Calculations on Ni (space group Fm-3m) (magnetic moments reversed on every other (001) plane) with PBEsol (remark: doubtful) yield a N(E) within ~0.4 eV of E_F of 2.127 states/eV per atom. Calculations on intermetallic Mg5Rh2Pt (space group P4/mmm) with r2SCAN yield a volume of 17 Å3/atom. With r2SCAN, we obtain for iridium beryllium boride (Ir2Be2B) (space group P4/nmm) a total magnetic moment per atom of 0.0 Bohr magnetons per atom. Calculations on cesium ruthenium oxide (Cs3Ru2O8) (space group R-3m) with r2SCAN (remark: the magnetic order is undecided) yield a maximum local magnetic moment of 0.59 μ_B, a spontaneous magnetization of 0.13 T, an absolute value of the spin polarization at E_F of 100 % and an energy by which FM order is favored over the best competing order of 0.0 meV per magnetic atom.